First-principles data

Within r2SCAN and HSE06, ZnMnAl4Se8 (space group C2, monoclinic) (remark: signs depend on the cell's orientation) is found to have an e14 component of the piezoelectric stress tensor of 0.00 C m⁻², an e16 component of the piezoelectric stress tensor of -0.09 C m⁻², an e21 component of the piezoelectric stress tensor of -0.11 C m⁻², an e22 component of the piezoelectric stress tensor of 0.00 C m⁻², an e23 component of the piezoelectric stress tensor of 0.11 C m⁻² and an e25 component of the piezoelectric stress tensor of -0.01 C m⁻². half-Heusler HoNiBi was studied in DFT (r2SCAN) (remark: signs depend on the cell's orientation), where its e14 component of the piezoelectric stress tensor equals 0.20 C m⁻². Ge3(PO4)F3 (space group P1, triclinic) was studied in DFT (r2SCAN) (remark: signs depend on the cell's orientation), where its e11 component of the piezoelectric stress tensor equals -0.55 C m⁻², its e12 component of the piezoelectric stress tensor equals -0.02 C m⁻², its e13 component of the piezoelectric stress tensor equals 0.03 C m⁻², its e14 component of the piezoelectric stress tensor equals 0.16 C m⁻², its e15 component of the piezoelectric stress tensor equals 0.14 C m⁻² and its e16 component of the piezoelectric stress tensor equals 0.11 C m⁻². monoclinic cadmium(II) hydroxide was studied in DFT (r2SCAN) (remark: signs depend on the cell's orientation), where its e31 component of the piezoelectric stress tensor equals 0.15 C m⁻², its e32 component of the piezoelectric stress tensor equals -0.26 C m⁻², its e33 component of the piezoelectric stress tensor equals -0.39 C m⁻² and its e35 component of the piezoelectric stress tensor equals -0.32 C m⁻².